## rhombohedral Cd$_2$MnSnO$_6$ in R3
r²SCAN results
conventional cell volume (hexagonal axes): 362.7 Å³
number of formula units Z: 3
volume per atom: 12.09 Å³

## orthorhombic CsSmGeSe$_4$ in P2$_1$2$_1$2$_1$
optB88-vdW results
conventional cell volume (Z = 4): 883.4 Å³